DFT results

We ran MACE-MPA-0 (machine-learned potential) on Co4Ni3Ag (P-4m2, No. 115) and found that its volume of the unit cell (Z = 1) is 94.79 Å³. When Ba8Si3GeO16 (Pm, No. 6) is calculated with HSE06, the volume of the unit cell is 455.4 Å³ and the number of formula units Z is 1. We ran PBEsol on ordered CdS0.25Se0.25Te0.5 (Amm2, No. 38) and found that its volume of the unit cell is 482.9 Å³ and its number of atoms in the cell is 16. When Cd5SeTe4 (R3m, No. 160) is calculated with HISS, the volume of the unit cell (hexagonal axes) is 1004 Å³ and the number of formula units Z is 3. When K2NaAu3C6 (C2/m, No. 12) is calculated with PBEsol, the volume of the unit cell is 516.2 Å³, the number of atoms in the cell is 24 and the volume per atom is 21.51 Å³. We ran r2SCAN on Ag2ZnSnS4 (Pmc21, No. 26) and found that its volume of the unit cell is 369.7 Å³, its number of atoms in the cell is 16 and its volume per atom is 23.11 Å³. We ran r2SCAN on BiRu2O6 (P-31m, No. 162) and found that its volume of the unit cell is 115.2 Å³ and its number of formula units Z is 1. When LaPt3 (Pm-3m, No. 221) is calculated with PET-OMat-S (machine-learned potential), the volume of the unit cell is 75.91 Å³ and the number of atoms in the cell is 4.